First-principles data

| Formula | Symmetry | Case | Method | Computed E_gap [eV] | measured |
|---|---|---|---|---|---|
| Ca3ZnMnO6 | R-3c | - | HSE06 | 4.25 | - |
| Co9FeO20 | P-1 | - | HSE06 | 1.65 | - |
| Ga4SnSb2Te | I-42m | - | HSE06 | 0.77 | - |
| Na2PtC6N6 | P-31m | - | HSE06 | 7.28 | - |
| ZnGa2Se4 | Fd-3m | -1.5% uniaxial strain along [110] | HSE06 | 1.34 | unstrained ZnGa2Se4 (phase not stated): band gap = 2.2 eV (298 K, approximate value) |
| C10H6As4O4 | Fmmm | biaxially strained by -1.2% in the (001) plane | rev-vdW-DF2 | 0.00 | - |
| Magnéli phase Ti4O7 | - | - | revTPSS | 0.00 | Ti4O7 (phase not stated): optical gap = 0.25 eV (low-temperature phase, approximate, optical absorption onset) |
| K2GdCl5 | Pnma | - | HSE06 | 6.11 | - |